According to r²SCAN+U, VSn$_3$Sr$_4$O$_{12}$ [P2$_1$] (remark: the magnetic order is undecided) has a largest site-resolved magnetic moment of 0.74 Bohr magnetons, a magnetisation μ$_{0M}$ of 0.05 T and a lowest energy among non-FM spin configurations, referenced to FM of 0.0 meV per magnetic atom.

According to r²SCAN, RhCu [P3m1] (on the lattice of AlCu) has a ρλ perpendicular to the c-axis of 6.403 10⁻¹⁶ Ω m² and a ρ$_0$ × λ (∥ c) of 9.464 10⁻¹⁶ Ω m².

At the r²SCAN level, In$_2$Ca$_3$N$_4$ [C2/c] shows a static ε$_r$ of 29.

At the r²SCAN+rVV10 level, HfPbF$_8$ [I-4m2] shows a magnetic moment per atom of 0.0 μB/atom.

Experimentally, unstrained LaAlO3 (perovskite, R-3c) has a band gap of 5.6 eV. According to PBE0@PBE, rhombohedral lanthanum aluminium oxide [R-3c] (+1% biaxial strain in (0001), no Poisson relaxation) has a computed min. direct gap of 6.768 eV.

Measurements on LiTaO3 (R3c) find a static permittivity of 41. At the PBEsol level, ferroelectric lithium metatantalate [R3c] shows a static ε$_r$ of 40.

According to r²SCAN, Cd$_2$PdNa [Fm-3m] has a V/N of 19 A^3/atom.

At the r²SCAN+rVV10 level, NbO$_3$CN [C2] shows an enthalpy of formation of -1.2 eV atom⁻¹.